Calculated properties

NaCu₃F₇ (C2/c) | r²SCAN+U | largest sphere-integrated spin magnetic moment 0.80 Bohr magnetons | average spin splitting in the highest 1 eV of occupied states 0.036 eV | average spin splitting in the lowest 1 eV of unoccupied states 0.013 eV | energy change from the most favourable altermagnetic order to the most favourable competing order 2.4 meV per magnetic atom
CrPd₄Au (Pmmm) | r2SCAN meta-GGA | largest sphere-integrated spin magnetic moment 3.29 Bohr magnetons
Mg2GaCr3S8 (R-3m) | r2SCAN meta-GGA | largest sphere-integrated spin magnetic moment 2.78 Bohr magnetons
Mg₂Co₅GeB₂ (P4/mbm) | r2SCAN meta-GGA | largest sphere-integrated spin magnetic moment 0.44 Bohr magnetons | average spin splitting in the highest 1 eV of occupied states 0.018 eV | average spin splitting in the lowest 1 eV of unoccupied states 0.038 eV | highest degree of spin polarisation of an electric current 13 % | energy change from the most favourable altermagnetic order to the most favourable competing order 0.0 meV per magnetic atom